compound; space group; functional; remark; energy of formation [eV/atom]
intermetallic BaPd2Al; Pmmn; WC; doubtful: it includes the strain energy of another functional's geometry; -0.8
TlCdN3O6; R3; DFT (r2SCAN); -; -0.5